Calculated properties

| compound | symmetry | theory | remark | energy of formation [eV per atom] |
|---|---|---|---|---|
| Y-Zr-Pt compound YZrPt2 | P4/mmm, tetragonal | HSE06 | doubtful: it includes the strain energy of another functional's geometry | -1.22 |
| Rb2KCrBr6 (rubidium potassium chromium bromide) | P2_1/c, monoclinic | r²SCAN+U+rVV10 | - | -1.60 |
| Z phase (CrTaN) | - | LAK | - | -0.66 |
| LuRuB4 | Pbam | r2SCAN | - | -0.70 |